FePd2Au (P4/mmm, no. 123)
functional: r2SCAN
Fermi-level density of states: 0.32 per eV per atom

Sc3Pt2Zn3 (P-62m, no. 189)
functional: r2SCAN
Fermi-level density of states: 0.61 per eV per atom